cubic AlAs; PBEsol, with HSE06's band energies; momentum scattering time of holes 67 fs; hole mobility μh along the most favorable axis, calculated with full matrix elements 210 cm²/Vs; magnitude of the Seebeck coefficient at a hole concentration of 10¹⁸ cm⁻³ in that model 420 μV/K; hole DOS effective mass from the HSE06 band structure 0.91 m_e; μ(m*_DOS/m0)^(3/2) for electrons 320 cm²/Vs; weighted hole mobility μ(m*_DOS/me)^(3/2) 180 cm²/Vs
Mn3WO6 (R-3); Boltzmann equation in r2SCAN; relative coherence contribution to the lattice thermal conductivity at room temperature (BTE, r2SCAN) 36.95 %; mean phonon Γ/ω at room temperature (r2SCAN BTE) 6.86 %
C10H12BN3O2 (Pc); r2SCAN+rVV10; occupation n_2p per O atom 4.8; band center ε_2p − E_VBM of occupied O states -3.35 eV; occupation n_2p per N atom 3.5; band center ε_2p − E_VBM of occupied N states -5.30 eV
In2WO6 (P2_12_12_1); DFT-r2SCAN; elastic tensor component C11 200 GPa; elastic tensor component C12 132 GPa; elastic tensor component C13 125 GPa; elastic tensor component C22 266 GPa; elastic tensor component C23 134 GPa; elastic tensor component C33 261 GPa
Ta3B4 (Immm); PBEsol+SOC; phonon energy at 50% accumulation of the 77 K electrical resistivity 20 meV
In5Te (Cmmm); DFT-r2SCAN; ε2^inter(3 eV) 10; ε2^inter(5 eV) 2.5
Mg2NiPt (Cmmm); DFT-r2SCAN; spectral extent of optical hyperbolicity 0.00 eV; average interband contribution to Im(ε) in the 800–2500 nm range 30
CaPt2O4 (P4_2/mmc); DFT-r2SCAN; spectral extent of optical hyperbolicity 0.43 eV; average interband contribution to Im(ε) in the 800–2500 nm range 20
Ba2Pt6AsP (R-3m); DFT-r2SCAN; heat of formation -0.80 eV atom⁻¹
2H-MoSe2 (P6_3/mmc); RPBE (remark: it relaxed far from the starting structure); ε∞ 9.42 [experiment: electronic permittivity = 17.1 (2H, in the basal plane, infrared reflectivity)]
MnSe2 (Cmce); DFT-HSE06; calculated Eg 0.00 eV
DyNiSb2(100) slab (P4/nmm), DyNiSb2-terminated, with DyNiSb2 beneath; DFT-r2SCAN; surface energy σ 0.93 J/m^2
YRu3B2 (P6/mmm); DFT-r2SCAN; unscreened Drude plasma energy 4.52 eV; minimum Drude plasma frequency over polarization directions 3.89 eV; lowest plasmon excitation energy 12.26 eV; −ε1/ε2 at 633 nm 0.28; solar-weighted absorptance of an optically thick sample 39 %; VLT (10 nm film) 34 %
Cs4Li2BiSb (P-6m2); r2SCAN+rVV10 shifted to the HSE06 gap; calculated absorption onset relative to the band gap 0.27 eV; photon energy at which the direct absorption coefficient reaches 10 μm⁻¹ 1.79 eV; coefficient of direct absorption for 589 nm light 27 per μm; ideal solar cell efficiency for a 0.5 μm thick absorber with direct absorption only 25.6 %
rocksalt CrC, -2% biaxial strain in the (001) plane; WC; calculated Eg 0.00 eV
La4SnPS2 (P2/m); r2SCAN+rVV10; La 5d PDOS at EF (states/eV/La atom) 0.47; La 4f PDOS at EF (states/eV/La atom) 0.083; Sn 5s PDOS at EF (states/eV/Sn atom) 0.001; Sn 5p PDOS at EF (states/eV/Sn atom) 0.32; P 3p PDOS at EF (states/eV/P atom) 0.062; S 3p PDOS at EF (states/eV/S atom) 0.056